Compound & Space group & Case & Theory & Sommerfeld coefficient [mJ/(mol K²)] & observed \\
\hline
CoVGe & I4mm & - & PBEsol+DMFT & 7.506 & - \\
Zr3Nb & Pmm2 & using the HfZr3 cell parameters & PBEsol+DMFT & 15.388 & unstrained Nb0.25Zr0.75 (alloy, Im-3m): Sommerfeld coefficient = 6.7 mJ/(mol K²) (polycrystal, arc-melted, annealed at 1000 C) \\
Pd3Sc2Mg & P4/mmm & [110] axis strained uniaxially by +1.2% & PBEsol+DMFT & 7.098 & - \\
LaRu2GeSi & I4mm & +2.25% biaxial strain in the (001) plane, other dimensions held & PBEsol+DMFT & 5.380 & - \\
AlNb & P-6m2 & - & PBEsol+DMFT & 3.162 & - \\
Pt3CoY2Si4 & P-4m2 & - & PBEsol+DMFT & 21.56 & - \\
ZnCo2ZrHf & Imm2 & - & PBEsol+DMFT & 11.570 & - \\
1T-VS2 & P-3m1 & at 3 GPa & PBEsol+DMFT & 6.840 & - \\